Simulation summary

formula, symmetry, case, method, remark, result
Au12Ag3Pt, "P4/mmm, tetragonal", -, DFT-r2SCAN, -, minimum Au–Au interatomic distance 2.87 Å; shortest Pt–Au bond length 2.87 Å; shortest Ag–Au bond length 2.90 Å
In4Au, "Ccce, orthorhombic", -, DFT-r2SCAN, -, atomic volume 24.9 A^3/atom
Al2CuRh4Cr, "P4/mmm, tetragonal", -, DFT-r2SCAN, -, shortest Cr–Rh bond length 2.57 Å; shortest Rh–Al bond length 2.57 Å; shortest Rh–Cu bond length 2.58 Å
NiCo3, "P63/mmc, hexagonal", -, DFT-r2SCAN, -, ρ_calc 9.24 g cm⁻³; cohesion energy 4.70 eV/atom; electronic density of states at the Fermi level N(E_F) 0.50 per eV per atom
ZnAg2Mg2, "C2/m, monoclinic", -, DFT-r2SCAN, -, shortest Ag–Zn bond length 2.67 Å; shortest Mg–Ag bond length 2.80 Å
TlCuO, Cmcm, -, r²SCAN+U, -, bulk elastic modulus 13 GPa
CdTl4I6, "P4/mnc, tetragonal", -, r²SCAN+rVV10, -, average phonon frequency of the Tl atoms 38 1/cm; average phonon frequency of the Cd atoms 77 1/cm; average phonon frequency of the I atoms 68 1/cm
Fe4Mn2GeSi, "P-4m2, tetragonal", -, DFT-r2SCAN, -, enthalpy of formation -0.12 eV/atom
Zr3Ga2N2, P-3m1, -, DFT-r2SCAN, -, enthalpy of formation -1.23 eV/atom
Ru2NdAsP, "I4mm, tetragonal", -, PET-OMat-S (machine-learned potential), without LO-TO splitting, top zone-centre optical mode 337 1/cm
Pd2CaF6, "C2/c, monoclinic", negative charge carriers (e⁻), r²SCAN+SOC, "The undoped crystal's own electrons and holes change the coefficient by 10 μV/K or more up to 10¹⁸ per cm³ at 600 K and up to 10¹⁹ at 900 K, and the second set's often at heavier doping and lower temperature too. Those values, of which some even have their sign reversed, hang on the gap, and on giving electrons and holes the same relaxation time. r2SCAN usually makes a gap too narrow. HSE06 gives these bands a gap of 2.71 eV", "Seebeck coefficient (1e+18 cm⁻³ doping, 300 K) -707 μV/K; Seebeck coefficient (1e+19 cm⁻³ doping, 300 K) -509 μV/K; Seebeck coefficient (1e+20 cm⁻³ doping, 300 K) -312 μV/K; Seebeck coefficient (1e+21 cm⁻³ doping, 300 K) -128 μV/K"
Sr2SiS4, "Fddd, orthorhombic", -, r²SCAN+rVV10, -, bulk elastic modulus 47 GPa